Calculated properties

| crystal | symmetry | system | functional | remark | result |
|---|---|---|---|---|---|
| KCuZrTe2S | #63 | - | r2SCAN+rVV10 | - | Drude plasma energy ħΩ_p 0.44 eV; √⟨v_F²⟩ 3.01 ×10⁵ m/s; ρλ 866 ×10⁻¹⁶ Ω m²; ωp,min 0.14 eV; largest principal plasma frequency 0.73 eV; ρλ product along the best axis 334 ×10⁻¹⁶ Ω m² |
| wakefieldite (YVO4) | - | Y interstitial, optimal growth conditions for forming the defect | r2SCAN with HSE06 band edges | further charges may be stable | formation energy for EF in the middle of the band gap 0.91 eV |
| BiSb5 | #9 | - | r2SCAN+rVV10 | - | volume per atom 31.6 A^3/atom |
| CaPtO3 | Cmcm | - | DD-RSH-CAM with spin-orbit coupling | - | computed band gap 3.93 eV |
| CaZn3 | #63 | - | DFT (r2SCAN) | - | bare intraband plasma frequency ħω_p 5.43 eV; lowest principal unscreened plasma frequency 4.53 eV; ħω of the lowest plasmon 11.22 eV; −ε1/ε2 at 633 nm 0.34; αs (opaque sample) 33 %; light transmittance τv of a 10 nm layer 23 % |
| LaScGa6 | #123 | - | DFT (r2SCAN) | - | avg. Im ε_inter for λ from 800 to 2500 nm 44 |
| K2CuNbSe4 | Fddd | (001) surface | r2SCAN+rVV10 | - | valence band maximum below the vacuum level 4.54 eV |
| C15 CaNi2 | - | - | DFT (r2SCAN) | the magnetic order is undecided | maximum on-site magnetic moment 0.25 μ_B; μ0M 0.10 T; abs((N_↑ − N_↓)/(N_↑ + N_↓)) at EF 15 %; ferromagnetic stabilization energy relative to the lowest competing magnetic order 3 meV per magnetic atom |
| moganite (SiO2) | #15 | B atom occupying a Si lattice site, Wyckoff position 8f (0.17, 0.25, 0.15) | r2SCAN with HSE06 band edges | further charges may be stable | ZPL (e⁻ capture at q = 0) 4.85 eV; lattice reorganization energy λ (e⁻ capture, initial q = 0) 1.54 eV; mean phonon energy ħω for electron capture at q = 0 102 meV; lower limit on the Huang–Rhys factor for electron capture by a center of charge 0 15.1; classical barrier height Eb for radiationless electron capture at defect charge 0 1.79 eV; free-to-bound emission peak (radiative electron capture, initial q = 0) 3.32 eV |
| BaSr3Cu4 | #156 | - | r2SCAN+rVV10 | - | average volume of barium atoms by Bader partitioning 40.1 Å^3; average volume of strontium atoms by Bader partitioning 36.2 Å^3; average volume of copper atoms by Bader partitioning 26.1 Å^3 |
| TbCo6Ge6 | P6/mmm | - | DFT (r2SCAN) | - | Re(ε) at 633 nm 6.8; imaginary part of the dielectric constant at a wavelength of 633 nm 17 |
| AgSF | #2 | - | DFT (r2SCAN) | - | EFG tensor eigenvalue Vzz for F -3.24 ×10²¹ V/m²; asymmetry parameter η of the F EFG tensor 0.20 |
| amorphous Si89La11 oxynitride with 65% N | - | - | r2SCAN+rVV10 | a learned potential made the glass | harmonic cV at 500 K 0.782 kJ/(kg K); harmonic cV at 600 K 0.835 kJ/(kg K) |
| BiSbI6 | #5 | - | r2SCAN+rVV10 shifted to the HSE06 gap | - | RI (λ = 589 nm, ⊥ ab plane) 2.98; real part of the refractive index for E ∥ b at 589 nm 3.10; refractive index na at 589 nm 3.11 |
| HgCdTe2 | Pbam | (100) surface | r2SCAN+rVV10 | - | valence band maximum below the vacuum level 5.33 eV |
| LaCr3(BO3)4 | R32 | - | r2SCAN+U and HSE06 | - | piezoelectric stress coefficient e33 maximized over crystal orientation 0.77 C/m2; maximum longitudinal piezoelectric coefficient d33* 7.1 pC/N; largest shear component of the piezoelectric strain tensor 17.0 pC/N; hydrostatic piezoelectric strain coefficient (magnitude) 0.0 pC/N; maximum longitudinal piezoelectric voltage coefficient 66.0 mV m/N; largest electromechanical coupling k_t² 1.8 % |